At the hybrid DFT (HSE06) level, Ag₂O₇P₂Pd [#15] shows an ion-clamped dielectric constant of 3.27, an optical index n of 1.81, a linear birefringence of 0.046, a sub-gap reflectivity R of 0.083 and a clamped-ion polarisability of 17.1 Å³ per formula unit.
At the RPBE level, monoclinic CuMnO₂ shows a C33 of 285 GPa, a C44 of 29.0 GPa and a C66 of 34.0 GPa.
At the DFT (r2SCAN) level, the 119Sn Mössbauer spectrum of Au₂BaSn₄ [#136] shows an isomer shift (IS) at the Sn site relative to CaSnO₃ or SnO₂ of 2.54 mm/s, a Sn quadrupole splitting of 0.75 mm/s, an electric field gradient (EFG) Vzz at tin nuclei of -8.88 ×10²¹ V/m² and an asymmetry parameter of the electric field gradient at Sn of 0.35.
According to DFT (r2SCAN), CuPtRhZr [#47] has an average Bader charge of Zr of 1.79 e, an average Bader charge of Rh of -0.70 e, an average Bader charge of Pt of -1.10 e and an average Bader charge of Cu of 0.01 e.